Calculated properties

[r2SCAN meta-GGA] Zr5Ge2Bi2 (#64): resistivity times mean free path along worst axis = 38.0 ×10⁻¹⁶ Ω m²
[r2SCAN meta-GGA] HfNi9Sn2 (#123): resistivity times mean free path along worst axis = 36.3 ×10⁻¹⁶ Ω m²
[r2SCAN meta-GGA] V2WP3 (Pmc21): resistivity times mean free path along worst axis = 53.2 ×10⁻¹⁶ Ω m²
[r2SCAN meta-GGA] Ca3Mg3Zn2 (#189): resistivity times mean free path along worst axis = 14.0 ×10⁻¹⁶ Ω m²